DFT results

Crystal	Symmetry	Functional	Result
monoclinic BiKF4	P2_1/m	r²SCAN	net moment 0.00 μB/formula unit
Ag6VF12	P-1	r2SCANh	net magnetic moment 0.00 μB per formula unit